Calculated properties

| crystal | symmetry | method | remark | result |
|---|---|---|---|---|
| scheelite-type CaMoO4 | I41/a | DFT-r2SCAN | - | temperature coefficient of the band gap at 300 K -0.86 meV/K; band gap ZPR -630 meV; band-gap renormalisation ΔE_g at T = 300 K -764 meV; change in band gap from 0 to 300 K -134 meV; mean optical dielectric constant 3.70 |
| BaCV | No. 99 | DFT-r2SCAN | the magnetic order is undecided | maximum local magnetic moment 0.09 μB; volume magnetization μ_0M 0.02 T; unsigned degree of spin polarisation at E_F 18 % |
| ZnWO4(010) [P2/c] deposited on GaGeTe(0001) [R-3m] | - | r2SCAN+rVV10 | - | ideal work of separation (W_sep) 0.304 J/m2; minimum distance across the interface d_min 3.29 Å; interface dipole Δ 0.133 eV |
| AuRuTa | No. 107 | DFT-r2SCAN | - | plasma frequency ω_p 0.99 eV; rms electron group velocity at E_F 2.60 ×10⁵ m/s; λ × ρ_0 152 ×10⁻¹⁶ Ω m²; lowest Drude plasma frequency 0.94 eV; maximum plasma frequency 1.09 eV; figure of merit ρλ along the optimal transport axis 143 ×10⁻¹⁶ Ω m² |